Simulation summary

[phonons at Γ and the response to a field (r²SCAN)] Cu4MgNb2Te8 [C2], temperature: 600, bands: hse06, carriers: holes, doping: 19: AMSET input static dielectric constant ε0 = 8.4, effective polar-mode energy Epo = 18 meV
[phonons at Γ and the response to a field (r²SCAN)] ScLaTe3 [Pnma, no. 62], temperature: 600, bands: hse06, carriers: electrons, doping: 19: AMSET input static dielectric constant ε0 = 23.5, effective polar-mode energy Epo = 23 meV
[phonons at Γ and the response to a field (r²SCAN+rVV10)] Bi2PtBa4 [I-42d, no. 122], temperature: 600, bands: hse06, carriers: electrons, doping: 19: AMSET input static dielectric constant ε0 = 35.2, effective polar-mode energy Epo = 9 meV
[phonons at Γ and the response to a field (r²SCAN+rVV10)] SiTe2 [C2/c]: AMSET input static dielectric constant ε0 = 11.1, effective polar-mode energy Epo = 21 meV
[phonons at Γ and the response to a field (r²SCAN+rVV10)] Ta2Au3Cu3Te8 [R3m, no. 160], temperature: 900, bands: hse06, carriers: electrons, doping: 19: AMSET input static dielectric constant ε0 = 9.9, effective polar-mode energy Epo = 12 meV
[phonons at Γ and the response to a field (r²SCAN)] Ca2AsI [R-3m, no. 166]: AMSET input static dielectric constant ε0 = 11.8, effective polar-mode energy Epo = 23 meV
[phonons at Γ and the response to a field (r²SCAN+rVV10)] chalcopyrite SnBeAs2 [I-42d, no. 122], temperature: 600, bands: hse06, carriers: electrons, doping: 19: AMSET input static dielectric constant ε0 = 13.2, effective polar-mode energy Epo = 28 meV
[phonons at Γ and the response to a field (r²SCAN+rVV10)] MgSb2 [I4122, no. 98], temperature: 300, bands: hse06, carriers: electrons, doping: 19: AMSET input static dielectric constant ε0 = 17.7, effective polar-mode energy Epo = 18 meV